Task: estimate the HSE06 + SOC result for the CdS0.75Te0.25/GaSb heterojunction, coherently strained to (110)-oriented GaSb.
Answer: hole barrier from the first layer into the second -1.356 eV, calculated first layer's gap 1.353 eV and calculated second layer's gap 0.593 eV

Q: What does r²SCAN+rVV10 give for Te7O6F30 (P-1)?
A: The energy above hull is 2 meV/atom, the cohesive energy is 3.42 eV/atom, the density is 4.59 g/cm³ and the formation energy with spin-orbit coupling is -1.985 eV/atom.

Task: estimate the DFT-r2SCAN result for Sc5In4 (P63/mcm).
Answer: nearest neighbours (Sc–In) 2.94 Å and nearest neighbours (Sc–Sc) 3.13 Å

Task: estimate the PBEsol+DMFT result for MnVSb2O8 (Cmmm).
Answer: largest lasting moment of a d shell in the paramagnet 3.902 μB and largest instantaneous moment of a d shell 3.961 μB

Q: What does DFT-HSE06 give for Sr2Mn4PbSi3 (Amm2)?
A: The calculated band gap is 0.00 eV.

Task: estimate the HSE06 + SOC result for Sr2CaP4 (Fdd2).
Answer: undoped Seebeck coefficient (900 K) -443 μV/K

Task: estimate the r²SCAN + SOC result for electrons in orthorhombic CuS (Cmcm) (remark: The undoped crystal's own electrons and holes change the coefficient by 10 μV/K or more up to 10²¹ per cm³ at 300 K, up to 10²¹ at 600 K and up to 10²¹ at 900 K, and the second set's often at heavier doping and lower temperature too. Those values, of which some even have their sign reversed, hang on the overlap, and on giving electrons and holes the same relaxation time. r2SCAN can close a real gap. HSE06 gives these bands no gap).
Answer: Seebeck coefficient at 900 K (doping 1e+18 per cm³) 24 μV/K, Seebeck coefficient at 900 K (doping 1e+19 per cm³) 24 μV/K, Seebeck coefficient at 900 K (doping 1e+20 per cm³) 24 μV/K and Seebeck coefficient at 900 K (doping 1e+21 per cm³) 27 μV/K

Task: estimate the r²SCAN+rVV10 result for Sr2CuSi (R3m).
Answer: exfoliation energy 53.1 meV/Å² and exfoliation energy without the dispersion term 45.46 meV/Å²

Q: What does DFT-r2SCAN give for substitutional Gd on the Ta site (GdTa) in non-crystalline Ta2O5 (mean across sites) (remark: the same calculation in HSE06 failed its lab check; a learned potential made the glass)?
A: The transition level above valence band (0/-1) is 1.36 eV, the transition level above valence band (-1/-2) is 0.79 eV and the transition level above valence band (0/-2) is 1.08 eV.

Q: What does r²SCAN+rVV10 give for KTlHfCl6 (P-31c)?
A: The formation energy is -2.02 eV/atom.

Task: estimate the r²SCAN+rVV10 with HSE06 band edges result for the rhombohedral SrZrN2(10-14)/orthorhombic LaScO3(111) heterointerface.
Answer: valence offset (film less substrate) 2.15 eV and conduction offset (film less substrate) -2.54 eV

Q: What does SCC-DFTB+LJ (tight binding) give for C7H8S (P21) (remark: doubtful)?
A: The mean electron effective mass is 8.38 m_e.

Task: estimate the DFT-HSE06 result for In2GaNAs2 (P3m1).
Answer: lowest optical phonon at the zone centre (negative if imaginary) 40.49 cm⁻¹

Q: What does r²SCAN+rVV10 give for Im-3m Li(100) on Pm-3m LaMg(100)?
A: The work of separation is 1.08 J/m², the shortest distance across is 2.69 Å and the contact potential is -0.468 eV.

Task: estimate the DFT-r2SCAN result for amorphous Co78Zr15B7 (remark: a learned potential made the glass; this method failed its lab check).
Answer: vibrational thermal conductivity at 300 K 0.79 W/(m K)

Q: What does DFT-HSE06 give for CeHoEr2N4 (P2/m) (remark: 4f moments left out)?
A: The sizes of the largest moments within atomic spheres (Ce) is 0.74 μB.